Computed values

[DFT-r2SCAN] Mg3ZrPd4 (space group P4/mmm, No. 123): volume of the conventional unit cell = 131.0 Å³, number of formula units Z = 1, volume per atom = 16.38 Å³
[DFT-PBEsol] GdNiGe (space group P63/mmc, No. 194): unit-cell volume (6 atoms) = 108.3 Å³, volume per atom = 18.06 Å³
[DFT-PBE] CuSbSe2O8 (space group Pm, No. 6): unit cell volume = 192.3 Å³, number of atoms in the cell = 12, volume per atom = 16.03 Å³
[GFN1-xTB (tight binding)] InGa5Al2As8 (space group R3m, No. 160): conventional cell volume (hexagonal axes) = 1131 Å³, number of atoms in the cell = 48
[DFT-r2SCAN] NaCa2ScO4 (space group Cmmm): unit cell volume = 204.5 Å³, number of atoms in the cell = 16, volume per atom = 12.78 Å³
[DFT-r2SCAN] SrAuCuSi2 (space group F222): cell volume = 371.3 Å³, number of atoms in the cell = 20
[r2SCAN+D4] BaHBrCl (space group Pm, No. 6): volume of the conventional unit cell = 214.8 Å³, number of atoms in the cell = 8
[DFT-r2SCAN] MgZn5Te6 (space group P3m1): unit cell volume = 353.1 Å³, number of formula units Z = 1
[GFN1-xTB (tight binding)] Ga5AlN6 (space group P31m): conventional cell volume = 154.2 Å³, number of formula units Z = 1
[r2SCANh] ZnGeTeO6 (space group P312): volume of the conventional unit cell (9 atoms) = 96.12 Å³
[DFT-r2SCAN] Rb4MgH6 (space group P4/mnc, No. 128): cell volume V (Z = 2) = 493.9 Å³
[DFT-r2SCAN] Ca2PdZrO6 (space group R-3, No. 148): unit-cell volume (hexagonal axes) = 366.9 Å³, number of formula units Z = 3
[OFR2] In6P3AsSb2 (space group P3m1): unit cell volume = 344.8 Å³, number of formula units Z = 1, volume per atom = 28.73 Å³
[HSEsol] NaAgGa2Te4 (space group I-4, No. 82): volume of the unit cell = 502.9 Å³, number of atoms in the cell = 16
[r2SCAN+rVV10] Ca13Rh2 (space group P-1, No. 2): unit cell volume = 561.9 Å³, number of atoms in the cell = 15
[r2SCAN+rVV10] AgIn2AsS2 (space group I-4m2, No. 119): unit cell volume (Z = 2) = 306.2 Å³
[r2SCAN+U+rVV10] Ca7MnTaW7O32 (space group P1, No. 1): cell volume = 598.1 Å³, number of formula units Z = 1
[DFT-PBEsol] aluminum monoselenide (AlSe) (space group Fm-3m, No. 225): volume of the conventional unit cell = 157.8 Å³, number of atoms in the cell = 8
[r2SCAN+D3] γ'-Bi2MoO6 (remark: D3 may have made this false): volume of the unit cell (144 atoms) = 2146 Å³
[r2SCAN+U] Ca4NiO5 (space group P-3m1, No. 164): cell volume (10 atoms) = 126.9 Å³, volume per atom = 12.69 Å³
[PBE+D3(BJ)] KLiH2O2 (space group C2): unit cell volume = 151.7 Å³, number of atoms in the cell = 12
[DFT-PBE] marcasite-type RuTe2 (space group Pnnm): unit cell volume = 142.0 Å³, number of formula units Z = 2
[DFT-PBEsol] Ga2Al2N3As (space group Pmm2): cell volume V = 106.0 Å³, number of formula units Z = 1, volume per atom = 13.25 Å³
[DFT-HSE06] Zr4AuGaN2 (space group P-6m2, No. 187): unit cell volume (Z = 1) = 129.6 Å³
[PET-OMat-S (machine-learned potential)] VTaO4 (space group I41md): unit cell volume (24 atoms) = 276.9 Å³
[DFT-r2SCAN] TiCo2Al5 (space group P2/m, No. 10): conventional cell volume (8 atoms) = 109.5 Å³
[DFT-PBEsol] NiAs-type CuSn (space group P63/mmc): volume of the conventional unit cell (Z = 2) = 73.30 Å³
[DFT-PBEsol] YPt2Sn (space group P63/mmc): unit cell volume (8 atoms) = 157.8 Å³
[PBE+D3] InSeBr (space group Pnma): unit cell volume (Z = 4) = 378.4 Å³
[r2SCAN0] Lu2MgTe4 (space group Fd-3m, No. 227): volume of the conventional unit cell = 1891 Å³, number of atoms in the cell = 56, volume per atom = 33.76 Å³
[DFT-r2SCAN] TlZnSbF6 (space group P3, No. 143): unit cell volume (Z = 1) = 155.1 Å³, volume per atom = 17.23 Å³
[HSEsol] BeGaAsTe (space group P3m1, No. 156): unit cell volume (Z = 2) = 177.2 Å³